First-principles data

Sc-Pt-Ga compound Sc4Pt3Ga in R-3m, #166
functional: r2SCAN
unit-cell volume (hexagonal axes): 432.3 Å³
number of atoms in the cell: 24